{"formula": "Al1 O4 V1", "sg": "P1̄", "xc": "BSE on r²SCAN", "O K-edge XLD [Mb]": 3.53, "E_CBM − E_peak for the first O K-edge XANES peak (BSE) [eV]": 3.3}
{"formula": "Al1 La3 O6", "sg": "Cmc2₁", "xc": "BSE on r²SCAN", "O K-edge XLD [Mb]": 0.80, "E_CBM − E_peak for the first O K-edge XANES peak (BSE) [eV]": 0.9}